Computed values

Within DFT-PBEsol, CoCu2Pd6 in Immm is found to have a unit-cell volume of 244.2 Å³ and a number of atoms in the cell of 18.